We ran PBEsol on AsAuCa (space group No. 187) and found that its unit cell volume is 66.55 Å³ and its number of formula units Z is 1. When MgPb3Sn2S6 (space group P3m1) is calculated with HSE06, the conventional cell volume (Z = 1) is 292.1 Å³ and the volume per atom is 24.34 Å³.